First-principles data

[rev-vdW-DF2] InBN2 (space group Pmma): volume of the unit cell (8 atoms) = 101.3 Å³
[LDA] CsCN (space group Pmmn): volume of the conventional unit cell = 167.6 Å³, number of formula units Z = 2, volume per atom = 27.94 Å³
[PET-OMat-S (machine-learned potential)] BiTi2AlO6 (space group I4mm): unit cell volume = 270.3 Å³, number of formula units Z = 2
[PBEsol] Cu3RuY4 (space group P4/mmm): unit-cell volume (Z = 1) = 158.4 Å³
[r2SCAN+rVV10] InGaAs2 (space group Pmn21): unit cell volume (8 atoms) = 201.4 Å³
[MACE-MPA-0 (machine-learned potential)] Ge5Si3 (space group Pm): unit cell volume = 178.0 Å³, number of formula units Z = 1
[r2SCAN+rVV10] MgAsSe3 (space group R-3): unit cell volume (hexagonal axes, Z = 6) = 744.4 Å³, volume per atom = 24.81 Å³
[SCAN] Bi2Ge2O7 (space group Fd-3m): unit cell volume = 1051 Å³, number of formula units Z = 8, volume per atom = 11.94 Å³
[r2SCAN] delta-WC: conventional cell volume (2 atoms) = 20.76 Å³
[rVV10] Sn2ZrSe4Te2 (space group P3m1): unit cell volume (Z = 1) = 258.6 Å³, volume per atom = 28.74 Å³
[OFR2] AlYCO (space group P6_3mc): volume of the conventional unit cell (Z = 2) = 106.1 Å³, volume per atom = 13.26 Å³
[r2SCAN] LaF3 (space group Pnma): cell volume V (16 atoms) = 228.8 Å³
[r2SCAN+D3(BJ)] C50H48N6Se2 (space group P-1): conventional cell volume = 1042 Å³, number of atoms in the cell = 106, volume per atom = 9.835 Å³
[PBEsol] Li (space group Fm-3m): cell volume (4 atoms) = 80.42 Å³
[PBEsol] Be12Cr (space group I4/mmm): cell volume (Z = 2) = 210.7 Å³
[PET-MAD-S 1.6 (machine-learned potential)] ordered Al1.5Ga0.5O3 (space group R32): conventional cell volume (hexagonal axes, 60 atoms) = 528.1 Å³
[MS2] B2 AuMg (space group Pm-3m): conventional cell volume (2 atoms) = 34.67 Å³
[r2SCAN+rVV10] GaIn5Pt3Rb (space group Pmmn): cell volume V (20 atoms) = 485.8 Å³
[PET-MAD-S 1.6 (machine-learned potential)] ordered Sn0.5Ge0.5C3 (space group P3m1): volume of the unit cell (8 atoms) = 77.88 Å³
[r2SCAN+rVV10] CdK3Br5 (space group I4/mcm): unit-cell volume (36 atoms) = 1164 Å³
[PET-OMat-S (machine-learned potential)] HfTi3O8 (space group P2/m): cell volume V = 134.2 Å³, number of formula units Z = 1, volume per atom = 11.18 Å³
[PET-OMat-S (machine-learned potential)] Cu4NaS3 (space group P4/mmm): unit cell volume (Z = 1) = 131.6 Å³
[rev-vdW-DF2] Nb3N2 (space group R-3c): unit cell volume (hexagonal axes) = 371.7 Å³, number of atoms in the cell = 30
[r2SCAN] BiSn6Ir5 (space group I4mm): conventional cell volume (Z = 2) = 487.7 Å³
[r2SCAN+rVV10] PuRb12O7 (space group R-3): volume of the unit cell (hexagonal axes) = 2367 Å³, number of atoms in the cell = 60
[r2SCAN] Ta3YN6 (space group Ia-3): unit cell volume = 995.2 Å³, number of atoms in the cell = 80, volume per atom = 12.44 Å³
[r2SCAN] ZnSiP2 (space group Pna21): unit cell volume (Z = 4) = 303.2 Å³
[r2SCAN] NpBaK2O5 (space group Immm): conventional cell volume (Z = 2) = 327.4 Å³
[HSE06] GaCa2SbO6 (space group C2/m): conventional cell volume (20 atoms) = 229.8 Å³, volume per atom = 11.49 Å³
[PBE+D3(BJ)] ordered W0.5Mo0.5SeTe (space group P-6m2): unit cell volume (6 atoms) = 130.9 Å³, volume per atom = 21.81 Å³
[LAK] MoTa (space group P4/nmm): volume of the conventional unit cell = 69.91 Å³, number of atoms in the cell = 4
[r2SCAN] Sn4Ag3MgCa2 (space group P-4m2): volume of the conventional unit cell (10 atoms) = 245.9 Å³, volume per atom = 24.59 Å³